Task: estimate the r2SCAN+rVV10 with HSE06 band edges result for a La_Ba center in Al₂BaTe₄ (#125) (at the chemical potential limit most favorable to the defect) (remark: further charges may be stable).
Answer: formation energy with Fermi level in mid gap -0.20 eV

Q: What does r2SCAN with HSE06 band edges give for a F_S center in SnCdCu₂Se₂S₂ (#42) (at the chemical potential limit most favorable to the defect) (remark: further charges may be stable)?
A: The formation energy with Fermi level in mid gap is 0.98 eV.

Task: estimate the r2SCAN with HSE06 band edges result for a Ce_Ho center in xenotime-type HoAsO₄ (at the chemical potential limit most favorable to the defect).
Answer: formation energy with Fermi level in mid gap 0.13 eV

Task: estimate the r2SCAN with HSE06 band edges result for a Si_P center in BeP₂ (#15) (Wyckoff position 4e (0, 0.56, 0.25), at the chemical potential limit most favorable to the defect).
Answer: formation energy with Fermi level in mid gap 1.47 eV

Q: What does r2SCAN with HSE06 band edges give for a Zr_Tb center in Bi₂TbO₄Br (#123) (at the chemical potential limit most favorable to the defect)?
A: The formation energy with Fermi level in mid gap is -0.64 eV.

Task: estimate the r2SCAN+rVV10 with HSE06 band edges result for a Se_S center in ordered SrSe₀.₂₅S₀.₇₅ (#12) (2d position, fractional coordinates 0, 0.5, 0.5, optimal growth conditions for forming this defect).
Answer: formation energy with Fermi level in mid gap 0.01 eV

Q: What does r2SCAN+rVV10 with HSE06 band edges give for a F_S center in Zn₄P₆S₁₈ (#12) (Wyckoff position 8j (0.08, 0.35, 0.34), chemical potential limit giving the lowest defect formation energy)?
A: The formation energy with Fermi level in mid gap is 1.37 eV.

Q: What does r2SCAN with HSE06 band edges give for a Hᵢ center in Ga₄Y₂Sr₆O₁₅ (#5) (at the chemical potential limit most favorable to the defect)?
A: The formation energy with Fermi level in mid gap is 0.18 eV.

Task: estimate the r2SCAN with HSE06 band edges result for a Cl_S center in InAuS (#14) (at the chemical potential limit most favorable to the defect) (remark: further charges may be stable).
Answer: formation energy with Fermi level in mid gap 0.50 eV

Task: estimate the r2SCAN with HSE06 band edges result for a Hᵢ center in CuLuSrS₃ (#63) (at the chemical potential limit most favorable to the defect).
Answer: formation energy with Fermi level in mid gap 1.78 eV

Task: estimate the r2SCAN with HSE06 band edges result for a Hᵢ center in CuY₃GeS₇ (#173) (at the chemical potential limit most favorable to the defect).
Answer: formation energy with Fermi level in mid gap 1.94 eV

Q: What does r2SCAN+rVV10 with HSE06 band edges give for N on Te's site in LaBi3Te6 (P21/m) (site 2e at 0.97 0.25 0.11, in the growth that favours it most)?
A: The formation energy with Fermi level in mid gap is 2.28 eV.

Task: estimate the r2SCAN with HSE06 band edges result for a Sr_Ag center in cubic spinel In₅AgS₈ (#216) (at the chemical potential limit most favorable to the defect).
Answer: formation energy with Fermi level in mid gap 0.47 eV

Q: What does r2SCAN with HSE06 band edges give for Ge on As's site in Cd2SiAs4 (Pnma) (site 4c at 0.11 0.25 0.43, in the growth that favours it most)?
A: The formation energy with Fermi level in mid gap is 0.44 eV.

Task: estimate the r2SCAN with HSE06 band edges result for an Oᵢ center in Hf₂MgO₅ (#63) (at the chemical potential limit most favorable to the defect).
Answer: formation energy with Fermi level in mid gap 1.57 eV

Task: estimate the r2SCAN with HSE06 band edges result for a Te_S center in ZnCu₂SiTe₃S (#8) (at the chemical potential limit most favorable to the defect).
Answer: formation energy with Fermi level in mid gap -0.09 eV

Q: What does r2SCAN with HSE06 band edges give for Si on Al's site in AlSnSbO6 (P-31c) (in the growth that favours it most) (remark: further charges may be stable)?
A: The formation energy with Fermi level in mid gap is -0.20 eV.

Task: estimate the r2SCAN+rVV10 with HSE06 band edges result for B vacancy in BiSnBS4 (P21) (in the growth that favours it most).
Answer: formation energy with Fermi level in mid gap 1.41 eV

Q: What does r2SCAN with HSE06 band edges give for a F_O center in AlGaO₃ (#33) (under growth conditions most conducive to the defect, on the 4a site at (0.15, 0.83, 0.82))?
A: The formation energy with Fermi level in mid gap is -0.60 eV.

Q: What does r2SCAN with HSE06 band edges give for a Sn_In center in ordered In₀.₅Al₀.₅N (#122) (Δμ from equilibrium with the host's decomposition products)?
A: The formation energy with Fermi level in mid gap is -0.48 eV.

Q: What does r2SCAN+rVV10 with HSE06 band edges give for N on Te's site in BaAgTeF (P4/nmm) (in the growth that favours it most) (remark: further charges may be stable)?
A: The formation energy with Fermi level in mid gap is 4.25 eV.

Task: estimate the r2SCAN+rVV10 with HSE06 band edges result for a Se_Te center in BaTe₂ (#140) (at the chemical potential limit most favorable to the defect).
Answer: formation energy with Fermi level in mid gap 0.31 eV

Task: estimate the r2SCAN with HSE06 band edges result for a V_Bi center in Al₄Bi₂O₉ (#55) (at the chemical potential limit most favorable to the defect).
Answer: formation energy with Fermi level in mid gap 3.26 eV

Q: What does r2SCAN with HSE06 band edges give for a Mg_La center in CuLaS₂ (#14) (at the chemical potential limit most favorable to the defect)?
A: The formation energy with Fermi level in mid gap is 0.81 eV.

Task: estimate the r2SCAN+rVV10 with HSE06 band edges result for a Cd_Sn center in Sn₂CdBeAs₄ (#82) (2b lattice site, (x, y, z) = (0, 0, 0.5), growth limit where this defect forms most easily) (remark: further charges may be stable).
Answer: formation energy with Fermi level in mid gap 0.64 eV

Q: What does r2SCAN+rVV10 with HSE06 band edges give for a Sr_Ag center in GaAgTeSe (#9) (at the chemical potential limit most favorable to the defect)?
A: The formation energy with Fermi level in mid gap is 1.72 eV.

Q: What does r2SCAN with HSE06 band edges give for Ag-site Ho in silver zinc phosphate (P2_1/c) (in the growth environment that most promotes this defect) (remark: further charges may be stable)?
A: The formation energy with Fermi level in mid gap is 3.60 eV.

Task: estimate the r2SCAN+rVV10 with HSE06 band edges result for interstitial Al in zinc-blende InAs (F-43m) (in the growth that favours it most) (remark: further charges may be stable).
Answer: formation energy with Fermi level in mid gap 1.65 eV

Task: estimate the r2SCAN+rVV10 with HSE06 band edges result for a V_H center in C₂₈H₂₀Br₂HgN₈O₂ (#2) (chemical potentials from equilibrium with the compound's decomposition products, position 2i, (x, y, z) = (0.21, 0.16, 0.21)).
Answer: formation energy with Fermi level in mid gap 2.13 eV

Task: estimate the r2SCAN with HSE06 band edges result for a Hᵢ center in pyrite PtP₂ (at the chemical potential limit most favorable to the defect).
Answer: formation energy with Fermi level in mid gap 2.45 eV

Task: estimate the r2SCAN+rVV10 with HSE06 band edges result for a Sb_Se center in LaSe₂ (#14) (Wyckoff position 4e (0.5, 0.68, 0.38), at the chemical potential limit most favorable to the defect) (remark: further charges may be stable).
Answer: formation energy with Fermi level in mid gap 0.68 eV

Q: What does r2SCAN with HSE06 band edges give for a Zr_Ba center in tetragonal perovskite TiBaO₃ (at the chemical potential limit most favorable to the defect) (remark: further charges may be stable; By its imaginary polar vibration the perfect crystal would distort at 0 K, and these numbers are for the undistorted form)?
A: The formation energy with Fermi level in mid gap is -1.73 eV.